Simulation summary

Formula & Space group & Functional & Result \\
\hline
orthorhombic CaPd$_3$P & Aea2 & DFT-r2SCAN & nearest neighbours (Pd–P) 2.29 Å; nearest neighbours (Ca–Pd) 2.98 Å \\
tetragonal Ti$_4$Mo & I4/m & DFT-r2SCAN & nearest neighbours (Ti–Mo) 2.67 Å \\
hexagonal LiPdPb & P6$_3$/mmc & DFT-r2SCAN & nearest neighbours (Pd–Pb) 2.74 Å; nearest neighbours (Li–Li) 2.90 Å \\
C8H10N16O5 & C2/c & r2SCAN+rVV10 & nearest neighbours (H–O) 0.97 Å; nearest neighbours (H–N) 1.01 Å; nearest neighbours (O–N) 1.24 Å; nearest neighbours (N–N) 1.31 Å; nearest neighbours (C–N) 1.32 Å \\
LiAc2InS5 & Cmc21 & DFT-r2SCAN & nearest neighbours (Li–S) 2.33 Å; nearest neighbours (In–S) 2.48 Å; nearest neighbours (Ac–S) 3.02 Å \\
Sr8GaGe2 & C2/m & DFT-r2SCAN & nearest neighbours (Sr–Ge) 3.16 Å; nearest neighbours (Sr–Ga) 3.30 Å \\
rhombohedral Ca$_2$Rh$_3$As & R$\bar{3}$m & DFT-r2SCAN & nearest neighbours (Rh–As) 2.55 Å; nearest neighbours (Ca–Rh) 2.93 Å \\
hexagonal Zr$_2$Mn$_3$Sn & P6$_3$/mmc & DFT-r2SCAN & nearest neighbours (Mn–Mn) 2.58 Å; nearest neighbours (Mn–Sn) 2.72 Å; nearest neighbours (Zr–Mn) 3.02 Å \\